First-principles data

Formula & Symmetry & Method & Remark & Result \\
\hline
orthorhombic Li$_{2}$Ga & Cmcm & DFT (r2SCAN) & - & ratio of the second-greatest to the greatest of the three principal plasma energies 0.70; share of sunlight that a flat surface absorbs 48 %; transmittance of daylight through a film 10 nm thick 20 %; plasmonic quality −ε1/ε2 at 300 nm 0.87; reflectance at 300 nm 62 %; contrast of the reflectance between polarisations at 300 nm 23 points \\
orthorhombic LiMgVO$_{4}$ & Cmcm & HSE06+BSE & - & binding energy of the lowest direct exciton 1.999 eV; energy of the lowest bright exciton 3.325 eV; refractive index at 589 nm with excitons 1.997 \\
rhombohedral Nb$_{2}$MnGa$_{3}$ & R$\bar{3}$m & DFT (r2SCAN) & metallic, and in good metals electrons carry most of the heat & bulk over shear modulus 1.52; longitudinal sound speed 5.96 km/s; transverse sound speed 3.53 km/s; mean sound speed 3.91 km/s; Debye temperature 469 K; minimum lattice thermal conductivity 1.2 W/(m K) \\
monoclinic Cu$_{2}$ZnSnTe$_{2}$Se$_{2}$ & C2 & r2SCAN+SOC & The undoped crystal's own electrons and holes change the coefficient by 10 μV/K or more up to 10¹⁹ per cm³ at 300 K, up to 10²⁰ at 600 K and up to 10²⁰ at 900 K, and the second set's often at heavier doping and lower temperature too. Those values, of which some even have their sign reversed, hang on the gap, and on giving electrons and holes the same relaxation time. r2SCAN usually makes a gap too narrow. HSE06 gives these bands a gap of 0.50 eV & undoped Seebeck coefficient (best conducting, 300 K) -77 μV/K; undoped Seebeck coefficient (best conducting, 600 K) -70 μV/K; undoped Seebeck coefficient (best conducting, 900 K) -57 μV/K; undoped Seebeck coefficient (second, 300 K) -108 μV/K; undoped Seebeck coefficient (second, 600 K) -83 μV/K; undoped Seebeck coefficient (second, 900 K) -64 μV/K \\